YWN3 in C2/c by DFT-r2SCAN -> electronic permittivity 6.47, ionic permittivity 8.45, refractive index 2.54, birefringence 0.168, reflectance below the gap 0.190, electronic polarisability 11.7 Å³ per formula unit
Ba3Mn2PtO9 in R-3m by DFT-HSE06 -> electronic permittivity 5.26, refractive index 2.29, birefringence 0.365, reflectance below the gap 0.154, electronic polarisability 28.3 Å³ per formula unit
Co(AsF3)2(AsF6)2 in P21/c by r2SCAN+U+rVV10 and HSE06 -> electronic permittivity 2.13, ionic permittivity 2.46, refractive index 1.46, birefringence 0.006, reflectance below the gap 0.035, electronic polarisability 20.1 Å³ per formula unit
Na2Se2 in P63/mmc by DFT-HSE06 -> electronic permittivity 4.57, refractive index 2.14, birefringence 0.473, reflectance below the gap 0.131, electronic polarisability 12.8 Å³ per formula unit
V4Co5As5 in I-4 by DFT-HSE06 -> electronic permittivity 20.4, refractive index 4.51, birefringence 0.001, reflectance below the gap 0.406, electronic polarisability 41.4 Å³ per formula unit
zinc-blende GaSb in F-43m, on the r2SCAN+rVV10 structure by r2SCAN+rVV10 with independent particles and G0W0's gap -> electronic permittivity 13.5; vs expt.: electronic permittivity = 14.4 (table mostly at 300 K)
WO3 in R-3c by DFT-HSE06 -> electronic permittivity 6.84, refractive index 2.62, birefringence 0.046, reflectance below the gap 0.200, electronic polarisability 8.24 Å³ per formula unit; vs expt.: WO3 (P21/c): electronic permittivity = 5 (300 K), refractive index = 2.5 (single crystal, 298 K, mean of principal indices, modified Chaulnes method), size of the birefringence = 0.42 (single crystal, 298 K, maximum birefringence, modified Chaulnes method)
CdZnTeSe in R3m by r2SCAN and r2SCAN+rVV10 -> electronic permittivity 7.12, ionic permittivity 2.99, refractive index 2.67, birefringence 0.004, reflectance below the gap 0.207, electronic polarisability 18.1 Å³ per formula unit
BaSrCa2Te4 in P2/m by r2SCAN and r2SCAN+rVV10 -> electronic permittivity 5.70, ionic permittivity 5.46, refractive index 2.39, birefringence 0.011, reflectance below the gap 0.168, electronic polarisability 41.9 Å³ per formula unit
Ba(NH3)2(BH4)2 in Pnc2 by DFT-HSE06 -> electronic permittivity 2.45, refractive index 1.57, birefringence 0.010, reflectance below the gap 0.049, electronic polarisability 14.1 Å³ per formula unit
NaScAs2O7 in C2 by DFT-HSE06 -> electronic permittivity 2.97, refractive index 1.72, birefringence 0.025, reflectance below the gap 0.071, electronic polarisability 13.6 Å³ per formula unit
Ba2Pd(PO4)2 in C2/m by DFT-HSE06 -> electronic permittivity 2.83, refractive index 1.68, birefringence 0.121, reflectance below the gap 0.065, electronic polarisability 19.2 Å³ per formula unit
BaSrPdO3 in Imm2 by DFT-r2SCAN -> electronic permittivity 5.39, ionic permittivity 11.4, refractive index 2.32, birefringence 0.412, reflectance below the gap 0.158, electronic polarisability 13.9 Å³ per formula unit
Sr3Hf2TiO9 in P-3m1 by DFT-HSE06 -> electronic permittivity 4.21, refractive index 2.05, birefringence 0.003, reflectance below the gap 0.119, electronic polarisability 24.5 Å³ per formula unit
SrMnHfN3 in P21/m by r2SCAN+U and HSE06 -> electronic permittivity 6.29, ionic permittivity 25.4, refractive index 2.51, birefringence 0.595, reflectance below the gap 0.185, electronic polarisability 15.0 Å³ per formula unit
gamma-Ba4Ta2O9 in P63/m by r2SCANh -> electronic permittivity 3.50, lowest optical vibration at Γ 38 cm⁻¹, highest vibration at Γ, with the longitudinal shift 816 cm⁻¹
Ni2SiO4 olivine by r2SCAN+U and HSE06 -> electronic permittivity 3.52, ionic permittivity 3.65, refractive index 1.88, birefringence 0.056, reflectance below the gap 0.093, electronic polarisability 7.74 Å³ per formula unit; vs expt.: refractive index = 1.976 (orthorhombic, at 589 nm, least principal value)
CaMgSnO4 in Imma by DFT-r2SCAN -> electronic permittivity 3.34, ionic permittivity 5.57, refractive index 1.83, birefringence 0.103, reflectance below the gap 0.086, electronic polarisability 9.58 Å³ per formula unit
CaSn2O5 in P-1 by DFT-r2SCAN -> electronic permittivity 3.89, ionic permittivity 10.6, refractive index 1.97, birefringence 0.053, reflectance below the gap 0.107, electronic polarisability 12.3 Å³ per formula unit
Cs3Al2F9 in P63/mmc by DFT-HSE06 -> electronic permittivity 2.08, refractive index 1.44, birefringence 0.010, reflectance below the gap 0.033, electronic polarisability 15.5 Å³ per formula unit
NaTlO2 in R-3m by DFT-r2SCAN -> electronic permittivity 4.70, ionic permittivity 8.66, refractive index 2.17, birefringence 0.391, reflectance below the gap 0.136, electronic polarisability 7.08 Å³ per formula unit
CsGdS2 in R-3m by r2SCAN+rVV10 and HSE06 -> electronic permittivity 4.53, ionic permittivity 7.15, refractive index 2.13, birefringence 0.131, reflectance below the gap 0.130, electronic polarisability 15.1 Å³ per formula unit
Ge2WF8 in P-1 by r2SCAN+U+rVV10 and HSE06 -> electronic permittivity 2.69, refractive index 1.64, birefringence 0.116, reflectance below the gap 0.059, electronic polarisability 14.0 Å³ per formula unit, highest polar longitudinal frequency 644 cm-1
SrMg2Ga2N4 in Cm by DFT-HSE06 -> electronic permittivity 5.19, refractive index 2.28, birefringence 0.037, reflectance below the gap 0.152, electronic polarisability 16.1 Å³ per formula unit